First-principles data

At the HSE06 level, rhombohedral Nb2PtAl3 (R-3m) shows a density of states N(E) averaged over approximately EF ± 0.4 eV of 0.383 states/eV per atom, a VRH shear modulus G of 118.2 GPa, an E_VRH of 291.8 GPa, a single-crystal elastic constant C11 of 320.2 GPa, a single-crystal elastic constant C12 of 88.49 GPa and a single-crystal elastic constant C13 of 114.0 GPa.
At the TM level, the point defect H(i)[0] in tetragonal RuPt4 (I4/m) (30-atom host supercell) shows a density of states N(E) averaged over approximately EF ± 0.4 eV of 1.298 states/eV per atom.
According to HSE06, In substituting for Zn in Y2Ni3ZnGe4 (P-4m2) (1 in 4) has a density of states N(E) averaged over approximately EF ± 0.4 eV of 0.292 states/eV per atom.
According to HSE06, the point defect Al(Ga) in trigonal BaCaZn2Ga2 (P-3m1) (1 in every 8 substituted) has a density of states N(E) averaged over approximately EF ± 0.4 eV of 0.399 states/eV per atom.
According to HSE06, the point defect V(Pd)[0] in tetragonal Zr4RuPd (P4/mmm) (24-atom host supercell) has a density of states N(E) averaged over approximately EF ± 0.4 eV of 0.647 states/eV per atom.
At the r²SCAN level, Ba substituting for Sr in SrLaPd2As2 (P-3m1) (1 in 4) shows a density of states N(E) averaged over approximately EF ± 0.4 eV of 0.307 states/eV per atom.
At the PBEsol level, the point defect Mo(Ta) (site 2 of 2) in tetragonal Ti3Ta2NbRu6 (P4mm) (1 in every 4 substituted) shows a density of states N(E) averaged over approximately EF ± 0.4 eV of 0.799 states/eV per atom.
At the HSE06 level, trigonal Ti3V3Al2C4 (P-3m1) shows a density of states N(E) averaged over approximately EF ± 0.4 eV of 0.286 states/eV per atom.